AlPtLaSi₂ (space group I4mm) was studied in PET-OMat-S (machine-learned potential), where its cell volume (10 atoms) equals 191.6 Å³.

Pd₈Ge₃Si₅ (space group Cm) was studied in GGA-PBEsol, where its cell volume equals 480.9 Å³ and its number of atoms in the cell equals 32.

Within r²SCAN+rVV10, C16H20Te2 (space group P-1) is found to have a cell volume of 382.8 Å³ and a number of atoms in the cell of 38.

CdCuKS₂ (space group I4̄m2) was studied in r²SCAN, where its cell volume (10 atoms) equals 223.0 Å³ and its volume per atom equals 22.30 Å³.

In₂Au₂S₃Se (space group C2) was studied in r²SCAN, where its cell volume equals 408.3 Å³ and its number of atoms in the cell equals 16.

MoSeTe (space group P6̄m2) was studied in PBE+D3(BJ), where its cell volume equals 130.2 Å³ and its number of atoms in the cell equals 6.

La₂O₂ClI (space group P4mm) was studied in r²SCAN, where its cell volume (6 atoms) equals 138.9 Å³.

PdCo₃ (space group Pmmn) was studied in GGA-PBEsol, where its cell volume (Z = 2) equals 92.45 Å³ and its volume per atom equals 11.56 Å³.

Au₂CoFe (space group P4/nmm) was studied in r²SCAN, where its cell volume equals 117.6 Å³ and its number of atoms in the cell equals 8.

GaTlS₂ (space group P6̄m2) was studied in PBE+D3(BJ), where its cell volume (Z = 2) equals 196.3 Å³.

IrLaSe₂S (space group Pnma) was studied in r²SCAN+rVV10, where its cell volume (20 atoms) equals 422.6 Å³.

In₃Pt₃BC (space group Amm2) was studied in PET-OMat-S (machine-learned potential), where its cell volume equals 346.3 Å³ and its number of atoms in the cell equals 16.

Within r²SCAN, Al₅Mn₂Nb (space group I4/mmm) is found to have a cell volume (16 atoms) of 232.0 Å³.

SnCu₄La₂Ge₃ (space group P4̄m2) was studied in r²SCAN, where its cell volume equals 189.1 Å³ and its number of formula units Z equals 1.

ThLa₄SbTe₄ (space group I4/m) was studied in r²SCAN+rVV10, where its cell volume equals 666.8 Å³, its number of atoms in the cell equals 20 and its volume per atom equals 33.34 Å³.

BeCdS₂ (space group I4̄2d) was studied in r²SCAN, where its cell volume equals 304.6 Å³ and its number of formula units Z equals 4.